DFT results

r²SCAN gives cubic Fe2RuGa [F-43m] a bulk modulus of 197 GPa.
r2SCAN+U gives triclinic BaCo4InO7 [P1] an elastic constant (C11) of 189 GPa, an elastic constant (C12) of 113 GPa, an elastic constant (C13) of 96.0 GPa, an elastic constant (C22) of 190 GPa, an elastic constant (C23) of 96.2 GPa and an elastic constant (C33) of 195 GPa.
r²SCAN gives orthorhombic SrSmCuS3 [Pnma] a shear modulus of 34.0 GPa, a Young's modulus of 85.3 GPa, a Poisson ratio of 0.25, a density of 4.88 g/cm³, a hydrostatic bulk modulus of 57.0 GPa and a universal anisotropy index of 0.43.
PET-OMat-S (machine-learned potential) predicts that rhombohedral Sr3Ir7Cu2 [R-3m] (at 2.5 GPa) has a volume of 17.9 Å³/atom.
r²SCAN gives orthorhombic TbCoGa [Pnma] a plasma frequency of 1.89 eV, a rms Fermi velocity of 2.25 ×10⁵ m/s, a resistivity times mean free path of 33.5 ×10⁻¹⁶ Ω m², a lowest plasma frequency of 1.34 eV, a highest plasma frequency of 2.19 eV and a resistivity times mean free path along best axis of 26.1 ×10⁻¹⁶ Ω m².
HSE gives triclinic NaTl2MnBr6 [P-1] a sizes of the largest moments within atomic spheres (Mn) of 3.95 μB.
r²SCAN gives rhombohedral Mg2TiO3 [R-3m] a shear modulus of 155 GPa and a Young's modulus of 368 GPa.
r2SCAN+D4 predicts that the (013) surface of LiTe [Pmmn] has a surface energy of 0.11 J/m2.